Task: estimate the r²SCAN result for NaCrAsO in Pmma.
Answer: mean atomic volume 17 Å^3/atom

Q: What does r²SCAN give for calcium palladium platinum boride (Ca3PdPt6B2) in R-3m, #166?
A: The main component Vzz of the EFG tensor at Pd is -11.2 ×10²¹ V/m², the asymmetry parameter of the electric field gradient at Pd is 0.00, the magnitude of the Pd quadrupole coupling constant is 179 MHz, the position of the highest-frequency peak in the palladium NQR spectrum is 53.8 MHz and the asymmetry parameter of the electric field gradient at B is 0.00.

Task: estimate the HSE06 result for Ge_P in gold tin phosphide (Au3SnP7) in P21/m, #11 (2e (0.26, 0.25, 0.71)).
Answer: (0/−1) acceptor level above the valence band 0.02 eV and (0/−1) acceptor level below the conduction band 0.46 eV

Q: What does HSE06 give for O migration by the vacancy mechanism in ZnS in F-43m (zinc-blende, on S's site, paired with a vacancy of S, charge 0)?
A: The E_mig for 3D diffusion is 2.94 eV.

Task: estimate the r2SCAN+rVV10 result for non-crystalline La23.1Al8.1Hf7.3O61.5 (remark: a learned potential made the glass; this method failed its lab check; its conductivities tend to be low).
Answer: harmonic (Allen-Feldman) thermal conductivity at 600 K 0.831 W/m-K

Task: estimate the HSE06 result for YLaIrZn intermetallic in F-43m, #216.
Answer: softest optical mode frequency at q = 0 (negative if unstable) 57.58 cm-1

Task: estimate the r2SCAN + spin-orbit coupling result for copper nickel sulfide (CuNi5S8) in F-43m, #216.
Answer: orbital moment of Cu for a-axis magnetisation 0.006 μB

Q: What does HSE06 + spin-orbit coupling give for the InP/In0.4375Al0.4375Ga0.125As heterojunction on InP(001)?
A: The band offset CBM(In0.4375Al0.4375Ga0.125As) − CBM(InP) is 0.147 eV, the band offset VBM(InP) − VBM(In0.4375Al0.4375Ga0.125As) is -0.238 eV, the calculated Eg(InP) is 1.384 eV and the calculated Eg(In0.4375Al0.4375Ga0.125As) is 1.293 eV.

Q: What does r2SCAN + spin-orbit coupling give for electron carriers in lanthanum bismuth oxide (LaBiO4) in I41/a, #88?
A: The S (300 K, doping 1e+18 cm⁻³) is -403 uV/K, the S (300 K, doping 1e+19 cm⁻³) is -213 uV/K, the S (300 K, doping 1e+20 cm⁻³) is -71 uV/K and the S (300 K, doping 1e+21 cm⁻³) is -18 uV/K.

Task: estimate the r2SCAN+rVV10 with HSE06 band edges result for Se on As's site in Sr3Al2As4 in C2/c (site 8f at 0.16 0.08 0.57, in the growth that favours it most).
Answer: energy of defect formation with the Fermi level at the gap centre 0.91 eV

Q: What does r²SCAN give for Li3AlGeO5 in Pna21, #33?
A: The most intense Raman peak is 505 cm-1, the area percentage of the strongest Raman peak is 14, the scattering efficiency of the strongest Raman line is 21 ×10⁻⁹ per cm per sr, the Raman scattering efficiency integrated over the whole spectrum is 150 ×10⁻⁹ per cm per sr and the average electronic permittivity εel is 2.77.

Task: estimate the r2SCAN + spin-orbit coupling result for electron carriers in strontium rhodium germanide (SrRh2Ge2) in I4/mmm, #139 (remark: The undoped crystal's own electrons and holes change the coefficient by 10 μV/K or more up to 10²¹ per cm³ at 300 K, up to 10²¹ at 600 K and up to 10²¹ at 900 K, and the second set's often at heavier doping and lower temperature too. Those values hang on the overlap, and on giving electrons and holes the same relaxation time).
Answer: S (900 K, doping 1e+18 cm⁻³) -2 uV/K, S (900 K, doping 1e+19 cm⁻³) -2 uV/K, S (900 K, doping 1e+20 cm⁻³) -2 uV/K and S (900 K, doping 1e+21 cm⁻³) -1 uV/K

Q: What does HSE06 give for TlHg3Cd3SnSb3Se12 in R3?
A: The calculated Eg is 2.3 eV.

Task: estimate the r2SCAN+rVV10 result for cobalt indium telluride (CoIn2Te4) in I-42m, #121.
Answer: me* (DOS) 0.76 m₀, effective conduction band density of states (300 K) 1.6e+19 cm^-3, energy separation to the next conduction band of the same spin 0.27 eV, effective mass of holes 1.0 m₀, hole density-of-states effective mass 1.5 m₀ and VB effective density of states at 300 K 4.7e+19 cm^-3

Task: estimate the r²SCAN result for hafnium titanium arsenide (HfTi3As4) in P3m1, #156.
Answer: free-carrier plasma frequency 2.48 eV, vF,rms 3.08 ×10⁵ m/s, interconnect figure of merit ρλ 26.5 ×10⁻¹⁶ Ω m², ωp,min 1.90 eV, plasma frequency along the direction where it is highest 2.72 eV and resistivity scaling figure of merit ρλ for the best axis 23.1 ×10⁻¹⁶ Ω m²

Task: estimate the DD-RSH-CAM result for Sb_Ge in pseudowollastonite-type BaGeO3 (8f site at (0.12, 0.46, 0.25)).
Answer: (+1/0) donor level above the valence band 5.07 eV, (+1/0) donor level below the conduction band 2.67 eV, (0/−1) acceptor level above the valence band 5.24 eV and (0/−1) acceptor level below the conduction band 2.51 eV